1. KSr5Ti4V2N12 [P4mm]: DFT (PBEsol) net moment 0.00 μB per formula unit
2. BaZnS2 [Pnma]: r2SCAN meta-GGA net moment 0.00 μB per formula unit
3. RbLiSiF6 [P-31c]: r2SCAN meta-GGA net moment 0.00 μB per formula unit
4. NaMn3O6 [C2/m]: PBEsol+U+SOC net moment 10.00 μB per formula unit
5. AgCo4MnSe8 [F-43m]: HSE06 hybrid DFT (remark: another spin order may be lower) net moment 4.00 μB per formula unit
6. Sc4SbS2 [Cmcm]: r2SCAN+rVV10 net moment 0.00 μB per formula unit
7. Mo2AlC MAX phase: r2SCAN meta-GGA net moment 0.00 μB per formula unit
8. GeW2O7 [P2_1]: r2SCAN+U+rVV10 net moment 0.00 μB per formula unit
9. Ni3Co6S8 [R3m]: r2SCAN+rVV10 net moment 0.37 μB per formula unit
10. HfGeF8 [C2/c]: r2SCAN+rVV10 net moment 0.00 μB per formula unit
11. Si2CN4 [P6_3/m]: r2SCAN+rVV10 net moment 0.00 μB per formula unit
12. zirconium nitride fluoride [R-3m]: r2SCAN meta-GGA net moment 0.00 μB per formula unit